Calculations on strontium pyroborate (P2₁/c) (T/K = 600) with DFT-r2SCAN yield a Λ_median of heat-carrying phonons of 10 nm, a median velocity of the phonons responsible for heat conduction of 2.8 km/s and a median phonon lifetime (heat-carrying modes) of 3.7 ps. Calculations on Cs4BiSbCl12 (I41/amd) (at 300 K) with r²SCAN+rVV10 yield a Λ_median of heat-carrying phonons of 11 nm, a median velocity of the phonons responsible for heat conduction of 1.3 km/s and a median phonon lifetime (heat-carrying modes) of 7.3 ps.